Simulation summary

CTe2 in Pa-3 | rVV10 | unit cell volume (12 atoms) 417.2 Å³
ordered Ba0.5Ca0.5Te in #123 | PET-OMat-S+D3(BJ) (machine-learned potential) | cell volume V 150.3 Å³ | number of atoms in the cell 4
Ga2LaLuZr in #22 | DFT-HSE06 | unit cell volume 503.4 Å³ | number of formula units Z 4 | volume per atom 25.17 Å³
AlN2Y in #166 | DFT-r2SCAN | cell volume (hexagonal axes, Z = 3) 136.9 Å³
C2NbSi in #141 | DFT-PBEsol | volume of the conventional unit cell (Z = 4) 158.3 Å³
Ba6As2PTe in P21/c | r²SCAN+rVV10 | volume of the conventional unit cell (Z = 2) 834.6 Å³
YScInN3 in I4mm | DFT-PBE | volume of the conventional unit cell 158.4 Å³ | number of formula units Z 2
ReAlSi in P4/nmm | BLYP | unit cell volume (6 atoms) 86.05 Å³
S3Ti in #11 | vdW-DF-cx | cell volume V 144.2 Å³ | number of atoms in the cell 8
GeO in #31 | DFT (LDA) | unit cell volume 58.79 Å³ | number of formula units Z 2
I6S2Sn5 in #12 | HSEsol | cell volume V 867.9 Å³ | number of atoms in the cell 26
SbSeTe in #12 | r²SCAN+rVV10 | cell volume V (Z = 4) 365.9 Å³ | volume per atom 30.49 Å³
Ba3O9W2 in #166 | PET-OMat-S (machine-learned potential) | conventional cell volume (hexagonal axes, Z = 3) 627.5 Å³
CuMn5Te8 in #216 | r²SCAN+rVV10 | unit cell volume 1494 Å³ | number of atoms in the cell 56
ordered ZrAs1.25P0.75 in #6 | DFT (LDA) | volume of the unit cell 210.5 Å³ | number of atoms in the cell 12 | volume per atom 17.54 Å³
BaHf2O6Pb in #8 | MACE-MPA-0+D3(BJ) (machine-learned potential) | unit cell volume (20 atoms) 290.3 Å³